DFT-r2SCAN gives ScPdAu (space group I4mm) a states at the Fermi level per eV per atom of its element (Sc 3d) of 0.87, a states at the Fermi level per eV per atom of its element (Pd 4d) of 0.12 and a states at the Fermi level per eV per atom of its element (Au 5d) of 0.039.
DFT-r2SCAN predicts that Y8PtAs3Se4 (space group R-3m, rhombohedral) has a states at the Fermi level per eV per atom of its element (Y 4d) of 0.82, a states at the Fermi level per eV per atom of its element (Pt 5d) of 0.14, a states at the Fermi level per eV per atom of its element (As 4s) of 0.003, a states at the Fermi level per eV per atom of its element (As 4p) of 0.10 and a states at the Fermi level per eV per atom of its element (Se 4p) of 0.071.